{"compound": "Sc4Ti3O12", "space_group": "P1", "system": "holes", "method": "r2SCAN + spin-orbit coupling", "Seebeck coefficient at 600 K (doping 1e+18 per cm³) [μV/K]": 794, "Seebeck coefficient at 600 K (doping 1e+19 per cm³) [μV/K]": 596, "Seebeck coefficient at 600 K (doping 1e+20 per cm³) [μV/K]": 398, "Seebeck coefficient at 600 K (doping 1e+21 per cm³) [μV/K]": 202}
{"compound": "ErH3", "space_group": "P-3c1", "system": "electrons", "method": "DFT-HSE06", "Seebeck coefficient at 600 K (doping 1e+18 per cm³) [μV/K]": -14, "Seebeck coefficient at 600 K (doping 1e+19 per cm³) [μV/K]": -190, "Seebeck coefficient at 600 K (doping 1e+20 per cm³) [μV/K]": -104}
{"compound": "Ir₂S₃", "space_group": "#60", "system": "electron transport", "method": "r2SCAN + spin-orbit coupling", "remark": "The undoped crystal's own electrons and holes change the coefficient by 10 μV/K or more up to 10¹⁹ per cm³ at 900 K, and the second set's often at heavier doping and lower temperature too. Those values hang on the gap, and on giving electrons and holes the same relaxation time. r2SCAN usually makes a gap too narrow", "Seebeck coefficient at 600 K (doping 1e+18 per cm³) [μV/K]": -762, "Seebeck coefficient at 600 K (doping 1e+19 per cm³) [μV/K]": -564, "Seebeck coefficient at 600 K (doping 1e+20 per cm³) [μV/K]": -366, "Seebeck coefficient at 600 K (doping 1e+21 per cm³) [μV/K]": -177}
{"compound": "C₂CuRb", "space_group": "#131", "system": "free holes", "method": "HSE06 + spin-orbit coupling", "Seebeck coefficient at 600 K (doping 1e+18 per cm³) [μV/K]": 817, "Seebeck coefficient at 600 K (doping 1e+19 per cm³) [μV/K]": 618, "Seebeck coefficient at 600 K (doping 1e+20 per cm³) [μV/K]": 420, "Seebeck coefficient at 600 K (doping 1e+21 per cm³) [μV/K]": 222}
{"compound": "AsFO₄Ti", "space_group": "#15", "system": "free holes", "method": "HSE06 + spin-orbit coupling", "Seebeck coefficient at 600 K (doping 1e+18 per cm³) [μV/K]": 744, "Seebeck coefficient at 600 K (doping 1e+19 per cm³) [μV/K]": 546, "Seebeck coefficient at 600 K (doping 1e+20 per cm³) [μV/K]": 350, "Seebeck coefficient at 600 K (doping 1e+21 per cm³) [μV/K]": 171}
{"compound": "NiAs-type BaO", "space_group": "#194", "system": "electron transport", "method": "HSE06 + spin-orbit coupling", "Seebeck coefficient at 600 K (doping 1e+18 per cm³) [μV/K]": -615, "Seebeck coefficient at 600 K (doping 1e+19 per cm³) [μV/K]": -417, "Seebeck coefficient at 600 K (doping 1e+20 per cm³) [μV/K]": -226, "Seebeck coefficient at 600 K (doping 1e+21 per cm³) [μV/K]": -80}
{"compound": "Mg5CdO6", "space_group": "C2/m", "system": "holes", "method": "r2SCAN + spin-orbit coupling", "Seebeck coefficient at 600 K (doping 1e+18 per cm³) [μV/K]": 669, "Seebeck coefficient at 600 K (doping 1e+19 per cm³) [μV/K]": 471, "Seebeck coefficient at 600 K (doping 1e+20 per cm³) [μV/K]": 278, "Seebeck coefficient at 600 K (doping 1e+21 per cm³) [μV/K]": 125}
{"compound": "CsF₆Nb", "space_group": "#148", "system": "free holes", "method": "r2SCAN + spin-orbit coupling", "remark": "The holes are so heavy that they may hop rather than move in bands, which the calculation assumes", "Seebeck coefficient at 600 K (doping 1e+18 per cm³) [μV/K]": 931, "Seebeck coefficient at 600 K (doping 1e+19 per cm³) [μV/K]": 733, "Seebeck coefficient at 600 K (doping 1e+20 per cm³) [μV/K]": 535, "Seebeck coefficient at 600 K (doping 1e+21 per cm³) [μV/K]": 336}
{"compound": "ordered Cd₀.₂₅Zn₀.₇₅Se", "space_group": "#38", "system": "free holes", "method": "r2SCAN + spin-orbit coupling", "Seebeck coefficient at 600 K (doping 1e+18 per cm³) [μV/K]": 600, "Seebeck coefficient at 600 K (doping 1e+19 per cm³) [μV/K]": 404, "Seebeck coefficient at 600 K (doping 1e+20 per cm³) [μV/K]": 223, "Seebeck coefficient at 600 K (doping 1e+21 per cm³) [μV/K]": 90}
{"compound": "GaOPSr", "space_group": "#186", "system": "electron transport", "method": "r2SCAN + spin-orbit coupling", "Seebeck coefficient at 600 K (doping 1e+18 per cm³) [μV/K]": -631, "Seebeck coefficient at 600 K (doping 1e+19 per cm³) [μV/K]": -434, "Seebeck coefficient at 600 K (doping 1e+20 per cm³) [μV/K]": -241, "Seebeck coefficient at 600 K (doping 1e+21 per cm³) [μV/K]": -84}
{"compound": "NaO₆ScSi₂", "space_group": "#15", "system": "electron transport", "method": "r2SCAN + spin-orbit coupling", "remark": "The electrons are so heavy that they may hop rather than move in bands, which the calculation assumes", "Seebeck coefficient at 600 K (doping 1e+18 per cm³) [μV/K]": -825, "Seebeck coefficient at 600 K (doping 1e+19 per cm³) [μV/K]": -627, "Seebeck coefficient at 600 K (doping 1e+20 per cm³) [μV/K]": -428, "Seebeck coefficient at 600 K (doping 1e+21 per cm³) [μV/K]": -230}
{"compound": "double perovskite Ca₂O₆ScTa", "system": "free holes", "method": "HSE06 + spin-orbit coupling", "Seebeck coefficient at 600 K (doping 1e+18 per cm³) [μV/K]": 817, "Seebeck coefficient at 600 K (doping 1e+19 per cm³) [μV/K]": 619, "Seebeck coefficient at 600 K (doping 1e+20 per cm³) [μV/K]": 422, "Seebeck coefficient at 600 K (doping 1e+21 per cm³) [μV/K]": 240}
{"compound": "AlO₄V", "space_group": "#82", "system": "free holes", "method": "r2SCAN + spin-orbit coupling", "Seebeck coefficient at 600 K (doping 1e+18 per cm³) [μV/K]": 833, "Seebeck coefficient at 600 K (doping 1e+19 per cm³) [μV/K]": 635, "Seebeck coefficient at 600 K (doping 1e+20 per cm³) [μV/K]": 436, "Seebeck coefficient at 600 K (doping 1e+21 per cm³) [μV/K]": 238}
{"compound": "InSiTe₃", "space_group": "#162", "system": "electron transport", "method": "HSE06 + spin-orbit coupling", "Seebeck coefficient at 600 K (doping 1e+18 per cm³) [μV/K]": -561, "Seebeck coefficient at 600 K (doping 1e+19 per cm³) [μV/K]": -364, "Seebeck coefficient at 600 K (doping 1e+20 per cm³) [μV/K]": -180, "Seebeck coefficient at 600 K (doping 1e+21 per cm³) [μV/K]": -60}
{"compound": "CuS₄ScTi", "space_group": "#74", "system": "electron transport", "method": "r2SCAN + spin-orbit coupling", "remark": "The undoped crystal's own electrons and holes change the coefficient by 10 μV/K or more up to 10²⁰ per cm³ at 300 K, up to 10²⁰ at 600 K and up to 10²¹ at 900 K, and the second set's often at heavier doping and lower temperature too. Those values, of which some even have their sign reversed, hang on the overlap, and on giving electrons and holes the same relaxation time. r2SCAN can close a real gap. HSE06 gives these bands a gap of 0.34 eV", "Seebeck coefficient at 600 K (doping 1e+18 per cm³) [μV/K]": 32, "Seebeck coefficient at 600 K (doping 1e+19 per cm³) [μV/K]": 23, "Seebeck coefficient at 600 K (doping 1e+20 per cm³) [μV/K]": -58, "Seebeck coefficient at 600 K (doping 1e+21 per cm³) [μV/K]": -84}
{"compound": "As₃Rb₂", "space_group": "#69", "system": "free holes", "method": "r2SCAN + spin-orbit coupling", "remark": "The undoped crystal's own electrons and holes change the coefficient by 10 μV/K or more up to 10¹⁸ per cm³ at 600 K and up to 10¹⁹ at 900 K, and the second set's often at heavier doping and lower temperature too. Those values hang on the gap, and on giving electrons and holes the same relaxation time. r2SCAN usually makes a gap too narrow. HSE06 gives these bands a gap of 0.93 eV", "Seebeck coefficient at 600 K (doping 1e+18 per cm³) [μV/K]": 518, "Seebeck coefficient at 600 K (doping 1e+19 per cm³) [μV/K]": 346, "Seebeck coefficient at 600 K (doping 1e+20 per cm³) [μV/K]": 167, "Seebeck coefficient at 600 K (doping 1e+21 per cm³) [μV/K]": 51}
{"compound": "NbO₁₀V₃", "space_group": "#115", "system": "free holes", "method": "r2SCAN + spin-orbit coupling", "Seebeck coefficient at 600 K (doping 1e+18 per cm³) [μV/K]": 695, "Seebeck coefficient at 600 K (doping 1e+19 per cm³) [μV/K]": 496, "Seebeck coefficient at 600 K (doping 1e+20 per cm³) [μV/K]": 301, "Seebeck coefficient at 600 K (doping 1e+21 per cm³) [μV/K]": 122}
{"compound": "BaZn(SeO4)2", "space_group": "R-3", "system": "electrons", "method": "HSE06 + spin-orbit coupling", "Seebeck coefficient at 600 K (doping 1e+18 per cm³) [μV/K]": -489, "Seebeck coefficient at 600 K (doping 1e+19 per cm³) [μV/K]": -294, "Seebeck coefficient at 600 K (doping 1e+20 per cm³) [μV/K]": -122}
{"compound": "Ba₂GaS₅Y", "space_group": "#2", "system": "electron transport", "method": "r2SCAN + spin-orbit coupling", "Seebeck coefficient at 600 K (doping 1e+18 per cm³) [μV/K]": -531, "Seebeck coefficient at 600 K (doping 1e+19 per cm³) [μV/K]": -334, "Seebeck coefficient at 600 K (doping 1e+20 per cm³) [μV/K]": -153, "Seebeck coefficient at 600 K (doping 1e+21 per cm³) [μV/K]": -33}
{"compound": "P₂Pd₃S₈", "space_group": "#164", "system": "free holes", "method": "HSE06 + spin-orbit coupling", "Seebeck coefficient at 600 K (doping 1e+18 per cm³) [μV/K]": 683, "Seebeck coefficient at 600 K (doping 1e+19 per cm³) [μV/K]": 485, "Seebeck coefficient at 600 K (doping 1e+20 per cm³) [μV/K]": 293, "Seebeck coefficient at 600 K (doping 1e+21 per cm³) [μV/K]": 128}
{"compound": "post-perovskite F₃MgNa", "system": "free holes", "method": "r2SCAN + spin-orbit coupling", "remark": "The holes are so heavy that they may hop rather than move in bands, which the calculation assumes", "Seebeck coefficient at 600 K (doping 1e+18 per cm³) [μV/K]": 900, "Seebeck coefficient at 600 K (doping 1e+19 per cm³) [μV/K]": 702, "Seebeck coefficient at 600 K (doping 1e+20 per cm³) [μV/K]": 504, "Seebeck coefficient at 600 K (doping 1e+21 per cm³) [μV/K]": 307}
{"compound": "Ni2In-type CaF₂", "space_group": "#194", "system": "electron transport", "method": "HSE06 + spin-orbit coupling", "Seebeck coefficient at 600 K (doping 1e+18 per cm³) [μV/K]": -522, "Seebeck coefficient at 600 K (doping 1e+19 per cm³) [μV/K]": -326, "Seebeck coefficient at 600 K (doping 1e+20 per cm³) [μV/K]": -146}
{"compound": "Se₂Te", "space_group": "#164", "system": "free holes", "method": "r2SCAN + spin-orbit coupling", "remark": "The undoped crystal's own electrons and holes change the coefficient by 10 μV/K or more up to 10¹⁹ per cm³ at 300 K, up to 10²⁰ at 600 K and up to 10²⁰ at 900 K, and the second set's often at heavier doping and lower temperature too. Those values hang on the gap, and on giving electrons and holes the same relaxation time. r2SCAN usually makes a gap too narrow. HSE06 gives these bands a gap of 0.15 eV", "Seebeck coefficient at 600 K (doping 1e+18 per cm³) [μV/K]": 39, "Seebeck coefficient at 600 K (doping 1e+19 per cm³) [μV/K]": 150, "Seebeck coefficient at 600 K (doping 1e+20 per cm³) [μV/K]": 273, "Seebeck coefficient at 600 K (doping 1e+21 per cm³) [μV/K]": 139}
{"compound": "Bi₂CaSr₂", "space_group": "#164", "system": "electron transport", "method": "HSE06 + spin-orbit coupling", "Seebeck coefficient at 600 K (doping 1e+18 per cm³) [μV/K]": -258, "Seebeck coefficient at 600 K (doping 1e+19 per cm³) [μV/K]": -133, "Seebeck coefficient at 600 K (doping 1e+20 per cm³) [μV/K]": -92}